{"compound": "In3AlN4", "space_group": "Cm", "system": "nitrogen-on-aluminum antisite, equilibrated with the crystal's decomposition phases", "method": "r²SCAN with HSE06 band edges", "formation energy (EF = Eg/2) [eV]": 5.25}
{"compound": "ScSb3Te6", "space_group": "R-3m", "system": "magnesium at the scandium position, at the defect's most favorable μ limit", "method": "r²SCAN+rVV10 with HSE06 band edges", "formation energy (EF = Eg/2) [eV]": -0.20}
{"compound": "HgIn4As4Se", "space_group": "R3m", "system": "tin at the indium position, Wyckoff 3a (0, 0, 0.4), at the chemical potential limit that most favors the defect", "method": "r²SCAN+rVV10 with HSE06 band edges", "remark": "Its formation energy is below zero at every Fermi level, so either the crystal takes up this defect in bulk, or a competing phase that would limit it isn't listed", "formation energy (EF = Eg/2) [eV]": -0.34}
{"compound": "Zn2TeSe", "space_group": "P3m1", "system": "tellurium-on-selenium antisite, at the defect's most favorable μ limit", "method": "r²SCAN+rVV10 with HSE06 band edges", "formation energy (EF = Eg/2) [eV]": -0.08}
{"compound": "1T-HfS2", "system": "hafnium vacancy, at the defect's most favorable μ limit", "method": "r²SCAN+rVV10 with HSE06 band edges", "formation energy (EF = Eg/2) [eV]": 3.36}
{"compound": "wurtzite BeTe", "system": "iron at the beryllium position, at the defect's most favorable μ limit", "method": "r²SCAN with HSE06 band edges", "formation energy (EF = Eg/2) [eV]": 0.71}
{"compound": "AgCd2AlTe4", "space_group": "I-42m", "system": "fluorine at the tellurium position, at the defect's most favorable μ limit", "method": "r²SCAN+rVV10 with HSE06 band edges", "formation energy (EF = Eg/2) [eV]": 2.28}
{"compound": "ZrP2S6", "space_group": "P42/m", "system": "F on S's site, site 4j at 0.18 0.84 0, in the growth that favours it most", "method": "r²SCAN with HSE06 band edges", "formation energy (EF = Eg/2) [eV]": 1.31}
{"compound": "AgCuAl2O4", "space_group": "P-6m2", "system": "silicon at the aluminum position, at the defect's most favorable μ limit", "method": "r²SCAN with HSE06 band edges", "remark": "further charges may be stable", "formation energy (EF = Eg/2) [eV]": 1.75}
{"compound": "LaCuS2", "space_group": "P21/c", "system": "copper vacancy, at the defect's most favorable μ limit", "method": "r²SCAN with HSE06 band edges", "remark": "further charges may be stable", "formation energy (EF = Eg/2) [eV]": -0.27}
{"compound": "RbNaZn2P2", "space_group": "P-3m1", "system": "sodium vacancy, at the defect's most favorable μ limit", "method": "r²SCAN with HSE06 band edges", "formation energy (EF = Eg/2) [eV]": 0.67}
{"compound": "CdZnTe2", "space_group": "P-4m2", "system": "lithium at the zinc position, at the defect's most favorable μ limit", "method": "r²SCAN+rVV10 with HSE06 band edges", "formation energy (EF = Eg/2) [eV]": -0.04}
{"compound": "ErPO4", "space_group": "I41/amd", "system": "hafnium at the erbium position, at the defect's most favorable μ limit", "method": "r²SCAN with HSE06 band edges", "formation energy (EF = Eg/2) [eV]": 0.23}
{"compound": "Be2SeS", "space_group": "I-42d", "system": "phosphorus at the sulfur position, at the defect's most favorable μ limit", "method": "r²SCAN with HSE06 band edges", "formation energy (EF = Eg/2) [eV]": 0.63}
{"compound": "InAsS3", "space_group": "Pnma", "system": "interstitial hydrogen, at the defect's most favorable μ limit", "method": "r²SCAN+rVV10 with HSE06 band edges", "remark": "further charges may be stable", "formation energy (EF = Eg/2) [eV]": 0.31}
{"compound": "Tb2Ti2O5S2", "space_group": "I4/mmm", "system": "terbium-on-titanium antisite, at the defect's most favorable μ limit", "method": "r²SCAN with HSE06 band edges", "formation energy (EF = Eg/2) [eV]": 1.30}